Simulation summary

At the r2SCAN+rVV10 level, La₆InBi₂Te₃ [C2/m, No. 12] shows an electrons per atom (filled shells, In 5p) of 2.3, a band centre from the Fermi level (filled shells, In 5p) of -0.71 eV, an electrons per atom (filled shells, Bi 6s) of 1.6, a band centre from the Fermi level (filled shells, Bi 6s) of -10.76 eV, an electrons per atom (filled shells, Bi 6p) of 3.7 and a band centre from the Fermi level (filled shells, Bi 6p) of -2.21 eV.

According to DFT (r2SCAN), Sr₂Pd₄PtGe₃ [P4̄m2, No. 115] has an electrons per atom (filled shells, Pd 4d) of 9.3, a band centre from the Fermi level (filled shells, Pd 4d) of -3.44 eV, an electrons per atom (filled shells, Pt 5d) of 9.2, a band centre from the Fermi level (filled shells, Pt 5d) of -2.63 eV, an electrons per atom (filled shells, Ge 4s) of 1.6 and a band centre from the Fermi level (filled shells, Ge 4s) of -8.81 eV.

According to DFT (r2SCAN), Ag₃Au₄Ga₄ [P1̄, No. 2] has an electrons per atom (filled shells, Ga 4p) of 2.3 and a band centre from the Fermi level (filled shells, Ga 4p) of -4.22 eV.

According to DFT (r2SCAN), La2Rh4GaSb3 [P-4m2] has an electrons per atom (filled shells, Sb 5p) of 3.3 and a band centre from the Fermi level (filled shells, Sb 5p) of -3.81 eV.

According to DFT (r2SCAN), La₃AsO₆ [Cmc2₁, No. 36] has an electrons per atom (filled shells, As 4p) of 1.7, a band centre from the valence band top (filled shells, As 4p) of -3.99 eV, an electrons per atom (filled shells, O 2p) of 4.8 and a band centre from the valence band top (filled shells, O 2p) of -2.38 eV.

According to DFT (r2SCAN), CoCu₃Ga₆ [P3m1, No. 156] has an electrons per atom (filled shells, Co 3d) of 8.1, a band centre from the Fermi level (filled shells, Co 3d) of -1.87 eV, an electrons per atom (filled shells, Cu 3d) of 9.7, a band centre from the Fermi level (filled shells, Cu 3d) of -4.27 eV, an electrons per atom (filled shells, Ga 4s) of 1.1 and a band centre from the Fermi level (filled shells, Ga 4s) of -7.25 eV.

According to DFT (r2SCAN), Y(SeO₃)F [P2₁/c, No. 14] has an electrons per atom (filled shells, F 2p) of 5.6 and a band centre from the valence band top (filled shells, F 2p) of -3.38 eV.

According to r2SCAN+rVV10, Cs₃GaP₂ [P2₁/c, No. 14] has an electrons per atom (filled shells, Cs 5p) of 5.9, a band centre from the valence band top (filled shells, Cs 5p) of -9.51 eV, an electrons per atom (filled shells, Ga 4s) of 1.1, a band centre from the valence band top (filled shells, Ga 4s) of -6.73 eV, an electrons per atom (filled shells, Ga 4p) of 2.0 and an electrons per atom (filled shells, P 3p) of 4.3.

At the DFT (r2SCAN) level, RhPd₂In₆ [P3̄m1, No. 164] shows an electrons per atom (filled shells, Rh 4d) of 8.5, a band centre from the Fermi level (filled shells, Rh 4d) of -2.21 eV, an electrons per atom (filled shells, Pd 4d) of 9.3, a band centre from the Fermi level (filled shells, Pd 4d) of -3.41 eV, an electrons per atom (filled shells, In 5s) of 1.1 and a band centre from the Fermi level (filled shells, In 5s) of -5.78 eV.

At the r2SCAN+U level, CaBi4Cu3O12 [Im-3] shows an electrons per atom (filled shells, Bi 6s) of 1.4, a band centre from the Fermi level (filled shells, Bi 6s) of -9.14 eV, an electrons per atom (filled shells, Bi 6p) of 1.2, a band centre from the Fermi level (filled shells, Bi 6p) of -5.28 eV, an electrons per atom (filled shells, Cu 3d) of 9.2 and a band centre from the Fermi level (filled shells, Cu 3d) of -4.38 eV.

According to DFT (r2SCAN), LaPdGa [P6̄2m, No. 189] has an electrons per atom (filled shells, La 5d) of 2.1, a band centre from the Fermi level (filled shells, La 5d) of -2.34 eV, an electrons per atom (filled shells, La 4f) of 0.2, a band centre from the Fermi level (filled shells, La 4f) of -1.87 eV, an electrons per atom (filled shells, Pd 4d) of 9.2 and a band centre from the Fermi level (filled shells, Pd 4d) of -3.49 eV.

At the DFT (r2SCAN) level, MgCN₂ (magnesium cyanamide) [Pnma, No. 62] shows an electrons per atom (filled shells, C 2p) of 1.9, a band centre from the valence band top (filled shells, C 2p) of -4.93 eV, an electrons per atom (filled shells, N 2p) of 4.2 and a band centre from the valence band top (filled shells, N 2p) of -3.32 eV.

According to DFT (r2SCAN), CdRhNpO₆ [P3̄1c, No. 163] has an electrons per atom (filled shells, Np 5f) of 3.6, a band centre from the valence band top (filled shells, Np 5f) of -1.96 eV, an electrons per atom (filled shells, O 2p) of 4.7 and a band centre from the valence band top (filled shells, O 2p) of -3.45 eV.

At the r2SCAN+U level, rhombohedral lanthanum ferrite shows an electrons per atom (filled shells, La 5d) of 1.2, a band centre from the valence band top (filled shells, La 5d) of -2.98 eV, an electrons per atom (filled shells, La 4f) of 0.2, a band centre from the valence band top (filled shells, La 4f) of -2.15 eV, an electrons per atom (filled shells, Fe 3d) of 5.7 and a band centre from the valence band top (filled shells, Fe 3d) of -5.46 eV.

At the DFT (r2SCAN) level, TiMnAl₂ [Cmcm, No. 63] shows an electrons per atom (filled shells, Ti 3d) of 2.9, a band centre from the Fermi level (filled shells, Ti 3d) of -1.65 eV, an electrons per atom (filled shells, Mn 3d) of 5.8, a band centre from the Fermi level (filled shells, Mn 3d) of -2.99 eV, an electrons per atom (filled shells, Al 3p) of 2.5 and a band centre from the Fermi level (filled shells, Al 3p) of -3.34 eV.

According to DFT (r2SCAN), Ca₂NiAl₃ [R3̄m, No. 166] has an electrons per atom (filled shells, Ni 3d) of 8.9, a band centre from the Fermi level (filled shells, Ni 3d) of -1.56 eV, an electrons per atom (filled shells, Al 3p) of 2.7 and a band centre from the Fermi level (filled shells, Al 3p) of -2.60 eV.

According to DFT (r2SCAN), LiAlSe₂ (lithium aluminum selenide) [Pna2₁, No. 33] has an electrons per atom (filled shells, Al 3p) of 1.6, an electrons per atom (filled shells, Se 4p) of 4.9 and a band centre from the valence band top (filled shells, Se 4p) of -1.59 eV.

According to r2SCAN+rVV10, ordered RbI₀.₂₅Br₀.₇₅ [Cmmm, No. 65] has an electrons per atom (filled shells, Rb 4p) of 6.0, a band centre from the valence band top (filled shells, Rb 4p) of -9.17 eV, an electrons per atom (filled shells, I 5p) of 5.7, a band centre from the valence band top (filled shells, I 5p) of -0.33 eV, an electrons per atom (filled shells, Br 4p) of 5.8 and a band centre from the valence band top (filled shells, Br 4p) of -0.80 eV.

At the DFT (r2SCAN) level, type IV KGdP₄O₁₂ shows an electrons per atom (filled shells, K 3p) of 6.0, a band centre from the valence band top (filled shells, K 3p) of -10.96 eV, an electrons per atom (filled shells, Gd 5d) of 1.1, a band centre from the valence band top (filled shells, Gd 5d) of -3.36 eV, an electrons per atom (filled shells, Gd 4f) of 7.0 and a band centre from the valence band top (filled shells, Gd 4f) of -1.77 eV.

At the DFT (r2SCAN) level, Y₂Ni₃PtAs₄ [P4̄m2, No. 115] shows an electrons per atom (filled shells, Y 4d) of 2.2, a band centre from the Fermi level (filled shells, Y 4d) of -3.34 eV, an electrons per atom (filled shells, Ni 3d) of 8.9, a band centre from the Fermi level (filled shells, Ni 3d) of -2.38 eV, an electrons per atom (filled shells, Pt 5d) of 8.9 and a band centre from the Fermi level (filled shells, Pt 5d) of -4.13 eV.

According to DFT (r2SCAN), ZnScRhO₄ [Imma, No. 74] has an electrons per atom (filled shells, O 2p) of 5.0 and a band centre from the valence band top (filled shells, O 2p) of -4.31 eV.

At the DFT (r2SCAN) level, Ta₆Cr₅Fe [Immm, No. 71] shows an electrons per atom (filled shells, Ta 5d) of 4.0, a band centre from the Fermi level (filled shells, Ta 5d) of -2.32 eV, an electrons per atom (filled shells, Cr 3d) of 5.2, a band centre from the Fermi level (filled shells, Cr 3d) of -1.59 eV, an electrons per atom (filled shells, Fe 3d) of 6.9 and a band centre from the Fermi level (filled shells, Fe 3d) of -1.95 eV.

At the DFT (r2SCAN) level, SrRh₄As₂ [P4₂/mnm, No. 136] shows an electrons per atom (filled shells, Rh 4d) of 8.3, a band centre from the Fermi level (filled shells, Rh 4d) of -2.63 eV, an electrons per atom (filled shells, As 4s) of 1.6, a band centre from the Fermi level (filled shells, As 4s) of -12.20 eV, an electrons per atom (filled shells, As 4p) of 3.6 and a band centre from the Fermi level (filled shells, As 4p) of -4.55 eV.

At the r2SCAN+rVV10 level, alpha-strontium bromide shows an electrons per atom (filled shells, Br 4p) of 5.8 and a band centre from the valence band top (filled shells, Br 4p) of -1.35 eV.

At the r2SCAN+rVV10 level, HgAuI₃ [P1̄, No. 2] shows an electrons per atom (filled shells, Hg 5d) of 10, a band centre from the valence band top (filled shells, Hg 5d) of -6.48 eV, an electrons per atom (filled shells, Au 5d) of 9.7, a band centre from the valence band top (filled shells, Au 5d) of -2.38 eV, an electrons per atom (filled shells, I 5p) of 5.3 and a band centre from the valence band top (filled shells, I 5p) of -2.05 eV.

At the r2SCAN+rVV10 level, Fr₂PoCl₆ [Fm3̄m, No. 225] shows an electrons per atom (filled shells, Po 6p) of 2.5, an electrons per atom (filled shells, Cl 3p) of 5.5 and a band centre from the valence band top (filled shells, Cl 3p) of -1.42 eV.

At the r2SCAN+rVV10 level, K₂MgNp₂Se₆ [C2/m, No. 12] shows an electrons per atom (filled shells, K 3p) of 6.0, a band centre from the valence band top (filled shells, K 3p) of -13.18 eV, an electrons per atom (filled shells, Np 6d) of 2.3, an electrons per atom (filled shells, Np 5f) of 3.9, a band centre from the valence band top (filled shells, Np 5f) of -0.58 eV and an electrons per atom (filled shells, Se 4p) of 4.7.

According to DFT (r2SCAN), La₂Pd₄As₃Te [P4̄m2, No. 115] has an electrons per atom (filled shells, As 4s) of 1.6, a band centre from the Fermi level (filled shells, As 4s) of -11.48 eV, an electrons per atom (filled shells, As 4p) of 3.6, a band centre from the Fermi level (filled shells, As 4p) of -3.72 eV, an electrons per atom (filled shells, Te 5s) of 1.7 and a band centre from the Fermi level (filled shells, Te 5s) of -12.52 eV.

At the DFT (r2SCAN) level, Pd₈In₂Al [Immm, No. 71] shows an electrons per atom (filled shells, Al 3p) of 1.9 and a band centre from the Fermi level (filled shells, Al 3p) of -3.64 eV.

At the DFT (r2SCAN) level, BiNbO₄ (bismuth niobate) [Cmc2₁, No. 36] shows an electrons per atom (filled shells, Bi 6s) of 1.8, a band centre from the valence band top (filled shells, Bi 6s) of -7.97 eV, an electrons per atom (filled shells, Bi 6p) of 1.2, a band centre from the valence band top (filled shells, Bi 6p) of -3.46 eV, an electrons per atom (filled shells, Nb 4d) of 2.5 and a band centre from the valence band top (filled shells, Nb 4d) of -3.90 eV.

At the DFT (r2SCAN) level, Pb₂TmSbO₆ [C2/c, No. 15] shows an electrons per atom (filled shells, Sb 5s) of 0.7, a band centre from the valence band top (filled shells, Sb 5s) of -7.94 eV, an electrons per atom (filled shells, Sb 5p) of 1.1, a band centre from the valence band top (filled shells, Sb 5p) of -4.66 eV, an electrons per atom (filled shells, O 2p) of 5.0 and a band centre from the valence band top (filled shells, O 2p) of -2.30 eV.

According to DFT (r2SCAN), α-Pt₁₂Si₅ has an electrons per atom (filled shells, Pt 5d) of 9.0, a band centre from the Fermi level (filled shells, Pt 5d) of -3.89 eV, an electrons per atom (filled shells, Si 3p) of 2.8 and a band centre from the Fermi level (filled shells, Si 3p) of -5.49 eV.